Simulation summary

Compound, Symmetry, System, Method, Result
α-Na2PtO3, C2/c, holes, HSE06 + SOC, highest power factor over relaxation time (300 K) 23 ×10¹⁰ W/(m K² s); highest power factor over relaxation time (600 K) 34 ×10¹⁰ W/(m K² s); highest power factor over relaxation time (900 K) 33 ×10¹⁰ W/(m K² s)
K2ThS3, C2/m, -, r2SCAN+rVV10, electron density of states mass 1.2 m_e; effective density of conduction states at 300 K 3.4e+19 per cm³; distance to the next conduction band 0.23 eV; hole mass 4.5 m_e; hole density of states mass 9.1 m_e; effective density of valence states at 300 K 6.9e+20 per cm³